Calculated properties

We ran DFT (r2SCAN) on rhodium dissolved at low concentration in intermetallic Nb₇RhGa₂₄ (P4/mmm) (remark: with the Rh on Ga) and found that its impurity solution enthalpy is -0.95 eV, its dissolution energy per dopant atom at saturation is 0.38 eV and its volume change per dopant atom is 0.4 Å³.